Simulation summary

## Ti₄GaAsN₂ [P6̄m2, hexagonal]
DFT (r2SCAN) results
formation energy relative to the convex hull: 69 meV per atom
atomization energy per atom: 5.61 eV atom⁻¹
electronic DOS g(EF): 0.44 per eV per atom
bare Sommerfeld coefficient: 8.32 mJ/(mol K²)
density ρ: 5.85 g/cm^3

## La2ZrNbGe2 [Immm]
PBEsol+DMFT results
γel: 15.192 mJ/(mol K²)